DFT results

- AgInW2O8 [P2/c], W on In's site: DD-RSH-CAM ε(+2/+3) − Ev 2.06 eV, Ec − ε(+2/+3) 2.65 eV, ε(+1/+2) − Ev 2.79 eV, Ec − ε(+1/+2) 1.92 eV, ε(0/+1) − Ev 3.41 eV, Ec − ε(0/+1) 1.30 eV
- BiAlTeO6 [P312]: DFT (r2SCAN) hull distance 0.0 meV/atom, atomization energy per atom 4.63 eV per atom, D_calc 6.81 g/cm³, formation energy E_f calculated with spin–orbit coupling (SOC) -1.764 eV per atom
- TaNO [C2/m]: DFT (r2SCAN) lowest optical phonon frequency at Γ (imaginary shown as negative) 72.68 cm⁻¹, Tr(κL)/3 at room temperature 8.575 W/mK, isotropic average of the lattice thermal conductivity tensor at room temperature in the absence of isotopic disorder 8.578 W/mK
- LaCu3Fe4O12 [Im-3]: r2SCAN+U shortest Cu–O distance 1.86 Å, shortest Fe–O distance 2.01 Å, shortest La–O distance 2.64 Å